Computed values

Formula; Space group; System; Method; Remark; Result; measured
B1 F7 Pb2; No. 43; -; DFT (PBE); -; "density 4.90 g/cm^3; energy above the convex hull of competing phases 17 meV per atom; crystal binding energy relative to isolated atoms 4.58 eV/atom"; -
Cr4 K8 N2 O24 U1; No. 2; -; DFT (r2SCAN); -; volume per atom 16.0 A^3/atom; -
O3-NaRhO₂; -; -; PET-OMAD-S (machine-learned potential); -; "elastic stiffness constant C44 59.70 GPa; ν (Hill average) 0.269; speed of sound (longitudinal, polycrystalline) 5.928 km s⁻¹; transverse elastic wave velocity in the polycrystal 3.330 km s⁻¹; θD^el 500.0 K"; -
In8 Ir1 Y2; No. 123; -; PBEsol with the coupling to phonons; -; electronic specific heat coefficient γ 13.17 mJ/(mol K²); -
Al2 N1 P1; No. 31; -; PBE+D3(BJ); -; lowest optical phonon frequency at Γ (imaginary shown as negative) 93.93 cm⁻¹; -
Cu1 Hf1 Sn1; No. 194; -; DFT (r2SCAN); -; "density 11.01 g/cm^3; energy above the convex hull of competing phases 14 meV per atom; crystal binding energy relative to isolated atoms 4.78 eV/atom; density of states at the Fermi energy 0.34 per eV per atom"; -
Cs2Mn5O9; P-3m1; -; r2SCAN+U; -; computed lowest direct bandgap 0.85 eV; -
O6 Pb1 Si2; No. 5; -; DFT (r2SCAN); -; volume per atom 14.2 A^3/atom; -
Li3 Mn1 N2; No. 72; -; DFT (r2SCAN); -; "density 3.12 g/cm^3; crystal binding energy relative to isolated atoms 3.53 eV/atom; density of states at the Fermi energy 0.058 per eV per atom"; Li3 Mn1 N2 (cubic, CaF2-type superstructure): density 3.07 g/cm³ (X-ray diffraction)
Mo2 Rb1 S3 W1; No. 6; -; r2SCAN+rVV10; -; "rigidity modulus 23 GPa; elastic modulus (E) 59 GPa"; -
Al1 Cu1; No. 123; -2.25% uniaxial strain along [110], other dimensions held; EAM (force field); doubtful: it relaxed to a cell whose proportions differ from the given one's by over 8%; "E_strained − E_unstrained 5.099 meV per atom; σ (uniaxial, tension positive) -5.718 GPa"; -
cubic SrF₂; No. 225; at 3 GPa; DFT (PBE); -; lowest optical phonon frequency at Γ (imaginary shown as negative) 237.0 cm⁻¹; -
Ba2N; R-3m; -; optB88-vdW; -; lowest optical phonon frequency at Γ (imaginary shown as negative) 65.67 cm⁻¹; -
Cd2SeS; Cm; -; DFT (PBEsol); -; bulk modulus K 56 GPa; -
H1 Li5; No. 166; -; DFT (r2SCAN); -; "bulk modulus B 17 GPa; rigidity modulus 8 GPa; elastic modulus (E) 22 GPa"; -
ordered Ba₀.₇₅Ca₀.₂₅S; No. 221; -; DFT (PBEsol); -; "G_VRH 27.99 GPa; isotropic Young's modulus in the Voigt–Reuss–Hill (VRH) scheme 70.57 GPa; highest zone-center phonon frequency of the computed cell 203.3 cm⁻¹; ν (Hill average) 0.261; speed of sound (longitudinal, polycrystalline) 4.625 km s⁻¹; transverse elastic wave velocity in the polycrystal 2.631 km s⁻¹"; -